Computed values

crystal	symmetry	case	method	result
BaHg	Pm-3m	-	r2SCAN, harmonic	lowest optical phonon at Γ (negative if imaginary) by r2SCAN 70 cm⁻¹; highest phonon at Γ without the LO shift by r2SCAN 70 cm⁻¹; lowest phonon among the waves that double the cell (negative if imaginary) by r2SCAN 28 cm⁻¹; most imaginary phonon (negative, or 0 if there is none) by r2SCAN 0 cm⁻¹; top of the phonon spectrum by r2SCAN 84 cm⁻¹; mean phonon frequency by r2SCAN 54 cm⁻¹
Sr(OH)Cl	P63mc	-	r2SCAN+rVV10, harmonic	lowest optical phonon at Γ (negative if imaginary) by r2SCAN 50 cm⁻¹; highest phonon at Γ without the LO shift by r2SCAN 3760 cm⁻¹; lowest phonon among the waves that double the cell (negative if imaginary) by r2SCAN 34 cm⁻¹; most imaginary phonon (negative, or 0 if there is none) by r2SCAN 0 cm⁻¹; top of the phonon spectrum by r2SCAN 3760 cm⁻¹; mean phonon frequency by r2SCAN 557 cm⁻¹
BaGeAs2	I-42d, #122	-	r2SCAN+rVV10, harmonic	lowest optical phonon at Γ (negative if imaginary) by r2SCAN 62 cm⁻¹; highest phonon at Γ without the LO shift by r2SCAN 268 cm⁻¹; lowest phonon among the waves that double the cell (negative if imaginary) by r2SCAN 12 cm⁻¹; most imaginary phonon (negative, or 0 if there is none) by r2SCAN 0 cm⁻¹; top of the phonon spectrum by r2SCAN 284 cm⁻¹; mean phonon frequency by r2SCAN 136 cm⁻¹
Rb3SbSe4	Pnma, #62	-	r2SCAN+rVV10, harmonic	lowest optical phonon at Γ (negative if imaginary) by r2SCAN 29 cm⁻¹; highest phonon at Γ without the LO shift by r2SCAN 266 cm⁻¹; lowest phonon among the waves that double the cell (negative if imaginary) by r2SCAN 19 cm⁻¹; most imaginary phonon (negative, or 0 if there is none) by r2SCAN 0 cm⁻¹; top of the phonon spectrum by r2SCAN 271 cm⁻¹; mean phonon frequency by r2SCAN 102 cm⁻¹
Ti4GeN3	P63/mmc, #194	element: Ge	r2SCAN, harmonic	lowest optical phonon at Γ (negative if imaginary) by r2SCAN 69 cm⁻¹; highest phonon at Γ without the LO shift by r2SCAN 576 cm⁻¹; lowest phonon among the waves that double the cell (negative if imaginary) by r2SCAN 38 cm⁻¹; most imaginary phonon (negative, or 0 if there is none) by r2SCAN 0 cm⁻¹; top of the phonon spectrum by r2SCAN 594 cm⁻¹; mean phonon frequency by r2SCAN 352 cm⁻¹
Mg3Pd	P63/mmc	-	r2SCAN, harmonic	lowest optical phonon at Γ (negative if imaginary) by r2SCAN 72 cm⁻¹; highest phonon at Γ without the LO shift by r2SCAN 301 cm⁻¹; lowest phonon among the waves that double the cell (negative if imaginary) by r2SCAN -46 cm⁻¹; most imaginary phonon (negative, or 0 if there is none) by r2SCAN -88 cm⁻¹; top of the phonon spectrum by r2SCAN 319 cm⁻¹